First-principles data

| compound | space group | method | result |
|---|---|---|---|
| AuRbC2 | P4/mmm | PET-MAD-S 1.6+D3(BJ) (machine-learned potential) | volume of the conventional unit cell 101.9 Å³; number of atoms in the cell 4 |
| SnZnCa | P-6m2 | r²SCAN | volume of the conventional unit cell (9 atoms) 228.5 Å³ |
| AlYPAs | Cm | SCAN+rVV10 | volume of the conventional unit cell 371.4 Å³; number of formula units Z 4 |
| W2S | P4/nmm | HSE06+D3(BJ) | volume of the conventional unit cell (Z = 2) 91.34 Å³ |